{"formula": "hexagonal V₄SiC₃", "sg": "P6₃/mmc", "xc": "r2SCAN", "cell volume V (16 atoms) [Å³]": 161.3, "volume per atom [Å³]": 10.08}
{"formula": "monoclinic TeO₃", "sg": "P2₁/m", "xc": "r2SCAN+rVV10", "cell volume V [Å³]": 500.0, "number of atoms in the cell": 40}
{"formula": "triclinic Hf₂SnSiO₈", "sg": "P-1", "xc": "SevenNet-l3i5 (machine-learned potential)", "cell volume V [Å³]": 136.7, "number of atoms in the cell": 12}
{"formula": "trigonal NiPTe", "sg": "P3m1", "xc": "BEEF-vdW", "cell volume V [Å³]": 58.07, "number of atoms in the cell": 3}